Computed values

We ran PBE+U on the europium iron aluminum carbide Eu2Fe15Al2C3 in R-3m, rhombohedral (remark: another spin order may be lower) and found that its total spin moment per formula unit is 15.22 μB.
When the Mn-Ga-Sn compound MnGaSn in I4mm, tetragonal is calculated with HSE06 hybrid DFT, the total spin moment per formula unit is 0.00 μB.
We ran DFT (PBEsol) on PdRuSi in P-62m and found that its total spin moment per formula unit is 0.29 μB.
When the Nd-Cu-Zn compound NdCu2Zn9 in I4_1/amd, tetragonal is calculated with r2SCAN meta-GGA (remark: 4f moments left out), the total spin moment per formula unit is 0.00 μB.